Calculated properties

Formula; Space group; Case; Theory; Remark; Result
orthorhombic Al2NiRh; Pmma; -; vdW-DF3-opt1; -; N(E) within ~0.2 eV of EF 0.413 states/eV per atom
monoclinic Br2PtSe2; C2/m; -; r2SCAN+rVV10; -; "principal component of the electric field gradient at the selenium site 29.5 ×10²¹ V/m²; EFG asymmetry parameter η at the Se site 0.50; principal component of the electric field gradient at the bromine site 58.9 ×10²¹ V/m²; EFG asymmetry parameter η at the Br site 0.11; magnitude of the Br quadrupole coupling constant 439 MHz; highest NQR transition frequency for Br 220 MHz"
interface between amorphous NdScO3 and Si; -; -; r2SCAN with hybrid band edges; "a learned potential made the glass; this method failed its lab check; 4f levels left out"; "electron barrier from Si into NdScO3 1.686 eV; hole barrier from Si into NdScO3 2.557 eV"
monoclinic ordered Sc0.25Al0.75N; Cm; V_{N} defect, site 2a at 0.3 0 0.29; HSE; further charges may be stable; "acceptor level (-/0) above Ev 4.30 eV; acceptor level (-/0) below Ec 0.73 eV; double acceptor level (2-/-) above Ev 5.00 eV; double acceptor level (2-/-) below Ec 0.03 eV"
orthorhombic IrRu3; Pmm2; -; r²SCAN; -; "density of states at the Fermi level with spin-orbit coupling 0.79 per eV per atom; cohesive energy including spin-orbit coupling 6.22 eV per atom"
TiTc(100) deposited on Sr3Ti2O7(001); -; -; r2SCAN+rVV10; -; "shortest interatomic distance across the interface 2.06 Å; interface dipole Δ 2.62 eV"
rock-salt RbF; Fm-3m; (100) surface, ending in RbF over RbF, from the bulk band edges; r²SCAN; -; surface electron affinity -0.20 eV
orthorhombic O3PdSr; Cmcm; at 300 K; r²SCAN; -; "median mean free path of heat-carrying phonons 45 nm; thermal-conductivity-weighted median phonon group velocity 3.2 km/s; median phonon lifetime (heat-carrying modes) 14 ps"
tetragonal In12MgSr2; P4/nbm; -; r²SCAN; -; "mean atoms-in-molecules (AIM) charge on Sr 1.39 e; mean atoms-in-molecules (AIM) charge on Mg 1.44 e; mean atoms-in-molecules (AIM) charge on In -0.35 e"
Ta5GaB2; I4/mcm; -; r²SCAN; -; mean imaginary dielectric constant ε₂ due to interband transitions at wavelengths of 800 to 2500 nm 33
monoclinic FeIr8Ru2; Cm; -; MACE-MPA-0 (machine-learned potential); not the ground state; K0 381 GPa
orthorhombic AlCuHg2Te4; Pmn21; (230) facet; r2SCAN+rVV10; -; γ_surf 0.32 J m-2
rhombohedral CaIr3Si7; R-3c; -; r²SCAN; -; calculated Eg (with SOC) 0.00 eV
cubic PtSb2; Fm-3m; -; HSE; -; N(E) within ~0.2 eV of EF 0.260 states/eV per atom
tetragonal AgCdCuSiTe4; I-4; electrons; r2SCAN+SOC; The undoped crystal's own electrons and holes change the coefficient by 10 μV/K or more up to 10¹⁸ per cm³ at 900 K, and the second set's often at heavier doping and lower temperature too. Those values hang on the gap, and on giving electrons and holes the same relaxation time. r2SCAN usually makes a gap too narrow. HSE06 gives these bands a gap of 0.96 eV; "Seebeck coefficient (1e+18 cm⁻³ doping, 900 K) -271 μV K⁻¹; Seebeck coefficient (1e+19 cm⁻³ doping, 900 K) -308 μV K⁻¹; Seebeck coefficient (1e+20 cm⁻³ doping, 900 K) -162 μV K⁻¹"
monoclinic AuO2RbSe; C2/c; -; GGA-PBEsol; -; harmonic average of the effective mass of holes over crystal directions 2.011 mₑ
rhombohedral B3Ta3W; R3m; at 12 GPa; MACE-MPA-0 (machine-learned potential); -; cell volume per atom 12.3 Å^3/atom
monoclinic IrSSi; P21/c; V_{S} defect; HSE; -; "double donor level (+/2+) above Ev 0.51 eV; double donor level (+/2+) below Ec 1.30 eV; donor level (0/+) above Ev 0.68 eV; donor level (0/+) below Ec 1.13 eV; acceptor level (-/0) above Ev 1.40 eV; acceptor level (-/0) below Ec 0.42 eV"
Ni2Au8Zn; C2/m; -; r²SCAN; -; cell volume per atom 15.9 Å^3/atom
AgCd5Cl12; C2/m; -; HSE; -; calculated band-gap energy 1.65 eV
Zr2Pd3Au4; C2/m; -; r²SCAN; -; "Zr 4d orbital occupancy per atom 2.9; occupied Zr 4d band centre relative to EF -3.03 eV; Pd 4d orbital occupancy per atom 9.3; occupied Pd 4d band centre relative to EF -3.05 eV; Au 5d orbital occupancy per atom 9.6; occupied Au 5d band centre relative to EF -4.96 eV"
monoclinic Li2MnScSe4; P2/m; -; r²SCAN; -; net magnetization 0.50 μB/atom
tetragonal LaPt2Si3; I4/mmm; -; r²SCAN; -; formation energy from the elements -0.91 eV per atom
monoclinic ordered Sr3As1.5P0.5; P21/c; -; r2SCAN+rVV10; -; "rate of change of the band gap with pressure 52.3 meV/GPa; calculated volumetric deformation potential of the energy gap -1.81 eV; calculated change in the smallest direct energy gap per unit volumetric strain -1.81 eV; bulk modulus 34.6 GPa"